First-principles data

Within PET-MAD, the (0001) surface of Sc2Ta3Hg2C4 (P-3m1) is found to have a machine learning force field (MLFF) energy of nondissociative H₂O adsorption at MLFF-relaxed geometries of -0.24 eV.